PbSi7C8 (P3m1); PET-OMat-S (machine-learned potential); volume of the conventional unit cell: 181.9 Å³; number of atoms in the cell: 16; volume per atom: 11.37 Å³
PbSb2O6 (P-31m); MACE-MPA-0 (machine-learned potential); unit cell volume: 137.6 Å³; number of formula units Z: 1; volume per atom: 15.29 Å³
tetragonal ZnAgSc2 (P4/mmm, tetragonal); PBEsol; unit-cell volume (4 atoms): 74.51 Å³
hexagonal MnBa3Se5 (P63/m, hexagonal); r²SCAN+rVV10; cell volume V: 506.5 Å³; number of formula units Z: 2